DFT results

According to r²SCAN+rVV10 shifted to the HSE06 gap, HgLiRbSe2 (I-4m2) has a computed onset above band gap of 0.08 eV, an onset of direct absorption at 10 per μm of 2.64 eV, a direct absorption at 589 nm of 5.5 per μm and an efficiency of an ideal solar cell 0.5 μm thick by direct absorption of 28.0 %. According to DFT (PBEsol), BeCdHgSe3 (P3m1) has a shear modulus (Hill average) of 17.96 GPa, a Young's modulus (Hill average) of 48.65 GPa, an elastic constant C11 of 73.66 GPa, an elastic constant C12 of 40.41 GPa and an elastic constant C13 of 42.22 GPa. At the DFT (r2SCAN) level, Cr4FeTa5 (P4/mmm) shows a plasma frequency of 4.33 eV, a rms Fermi velocity of 4.06 ×10⁵ m/s, a resistivity times mean free path of 11.5 ×10⁻¹⁶ Ω m², a lowest plasma frequency of 2.28 eV, a highest plasma frequency of 5.05 eV and a resistivity times mean free path along best axis of 8.40 ×10⁻¹⁶ Ω m². At the r²SCAN+rVV10 shifted to the HSE06 gap level, BaSbO2At (Cmcm) shows a refractive index at long wavelengths of 2.16, an electronic permittivity of 4.68, a refractive index at 589 nm of 2.25, a birefringence at long wavelengths of 0.083, a birefringence at 589 nm of 0.088 and a Abbe number of 19. At the DFT (r2SCAN) level, Al3Au2Ti3 (Pmmm) shows a mean Bader basin volume (Ti) of 11.6 Å³, a mean Bader basin volume (Au) of 27.4 Å³ and a mean Bader basin volume (Al) of 13.0 Å³. At the DFT (r2SCAN) level, NTaZr (P4/nmm) shows a plasma energy of 5.3 eV, a root mean square Fermi speed of 0.60 ×10⁶ m/s, a states of both spins at Fermi level of 0.43 per eV per atom, an electron phonon coupling lambda of 0.52, a transport electron phonon coupling of 0.63 and a phonon energy below which half of the transport coupling lies of 22 meV. At the DFT (r2SCAN) level, CoNiSi4 (R-3m) shows a shear modulus of 88 GPa and a Young's modulus of 228 GPa. According to r²SCAN+rVV10, AtOY (P4/nmm) has an electrons per atom (filled shells, Y 4d) of 1.3, a band centre from the valence band top (filled shells, Y 4d) of -3.48 eV, an electrons per atom (filled shells, O 2p) of 4.9, a band centre from the valence band top (filled shells, O 2p) of -3.52 eV, an electrons per atom (filled shells, At 6p) of 5.3 and a band centre from the valence band top (filled shells, At 6p) of -1.75 eV. At the hybrid DFT (HSE06) level, N8Si5Sr2 (Pmn2_1) shows a computed band gap of 4.46 eV. When it is measured, the optical gap is 4.4 eV (approximate, reflection spectrum). At the DFT (r2SCAN) level, Hf and Ti on each other's sites in Hf7TiO16 (P1) (charge: 0) shows an energy to exchange two nearby atoms of -0.13 eV. At the DFT (r2SCAN) level, AcGaO3 (Pm-3m) shows a volume of 12.3 Å³/atom. According to hybrid DFT (HSE06), P-site Si in zinc blende aluminum phosphide has an emission width at 300 K (electron capture at charge 0) of 0.38 eV. According to OFR2, AuCd-type MoPt has a formation energy of -0.35 eV/atom. At the r²SCAN+rVV10 level, Si24.5Al15.7O34.7N25.1 glass (remark: a learned potential made the glass) shows an electronic dielectric constant of 3.18 and a static dielectric constant of 7.53. According to hybrid DFT (HSE06), LiPa3Rb3S8 (R-3m) has a computed least direct gap of 1.78 eV. At the DFT (PBEsol) level, ScCuSn (P63mc) shows a lowest optical phonon at the zone centre (negative if imaginary) of 99.42 cm⁻¹. According to optB88-vdW, CTe2 (P42/mnm) (remark: without LO-TO splitting) has a highest zone-center phonon of 1048 cm-1. According to DFT (r2SCAN), Bi2HfRh2Zr (Pm) has a shear modulus of 56.9 GPa, a Young's modulus of 150 GPa, a Poisson ratio of 0.32, a density of 11.4 g/cm³, a hydrostatic bulk modulus of 136 GPa and a universal anisotropy index of 0.00. At the r²SCAN+D4 level, the (0001) surface of Ge2Sb2Se5 (P-3m1) shows a surface energy of 0.13 J/m2. At the PET-OMat-S (machine-learned potential) level, C2SiZr (P6_3mc) (remark: without LO-TO splitting) shows a highest zone-center phonon of 775 cm-1. According to r²SCAN+rVV10, C32H26F10N2O4 (P-1) has a volume of 9.6 Å³/atom. At the G₀W₀@r²SCAN, before the exciton level, GeSiO4 (I-4) shows a computed band gap by G0W0, before the exciton of 8.63 eV. According to r²SCAN + spin-orbit coupling, BiGaSe3 (Ama2) (remark: The undoped crystal's own electrons and holes change the coefficient by 10 μV/K or more up to 10¹⁸ per cm³ at 900 K, and the second set's often at heavier doping and lower temperature too. Those values hang on the gap, and on giving electrons and holes the same relaxation time. r2SCAN usually makes a gap too narrow. HSE06 gives these bands a gap of 1.48 eV) has a undoped carriers of each sign (600 K) of 6.1e+14 per cm³ and a undoped carriers of each sign (900 K) of 8.4e+16 per cm³. At the DFT (r2SCAN) level, NpO6Yb2 (P4_2/mnm) shows an energy above hull of 0.0 meV/atom, a cohesive energy of 6.14 eV/atom and a density of 8.87 g/cm³. According to DFT (r2SCAN), Ca3Cu4Si4 (Immm) has an interband ε2 (0.5 eV) of 53, an interband ε2 (0.75 eV) of 31, an interband ε2 (1 eV) of 30, an interband ε2 (1.25 eV) of 18, an interband ε2 (1.5 eV) of 12 and an interband ε2 (2 eV) of 8.6. According to DFT (r2SCAN), V3Ir7 (C2/m) has a nearest neighbours (V–Ir) of 2.62 Å. According to r²SCAN+rVV10, CsEuI3 (P4/mbm) has a distance to the next valence band of its spin of 0.00 eV. At the DFT (r2SCAN) level, terbium aluminum borate (TbAl3(BO3)4) (R32) shows a largest Pockels coefficient of 1.43 pm/V, a largest n3r of 8.06 pm/V and a largest n3r over the permittivity along the field of 0.83 pm/V. At the r²SCAN with HSE06 band edges level, Sb on Sn's site in Cu2BeSnSe4 (I-4) shows a zero phonon line (hole capture at charge 0) of 0.64 eV, a relaxation energy (hole capture at charge 0) of 0.10 eV, an emission peak if radiative (hole capture at charge 0) of 0.55 eV and an emission width at 300 K (hole capture at charge 0) of 0.17 eV. According to rVV10, CClN (Pmmn) (3 GPa) has an electron effective mass of 0.76 m_e. According to DFT (r2SCAN), Al3HfSi (P4/nmm) has a magnetic moment of 0.00 μB/atom. At the r²SCAN+rVV10 with HSE06 band edges level, the monoclinic LaNbO4 (010)/tetragonal Ga2AsP (100) [zincblende (110)] interface shows a valence offset (film less substrate) of -3.57 eV and a conduction offset (film less substrate) of -0.07 eV.